BaCaCuF6 [Imma] | r2SCAN shifted to the HSE06 gap | na(589 nm): 1.50 | index of refraction for b-polarized light (589 nm): 1.45 | n (E ∥ c, λ = 589 nm): 1.50
Co2Sb2TaY [Pmn21] | r2SCAN shifted to the HSE06 gap | na(589 nm): 5.66 | index of refraction for b-polarized light (589 nm): 5.52 | n (E ∥ c, λ = 589 nm): 5.64